{"compound": "GdPoAt", "space_group": "Pmmn", "method": "r2SCAN+rVV10", "modulus of the Gd atomic spin moment with SO coupling [μ_B]": 7.01}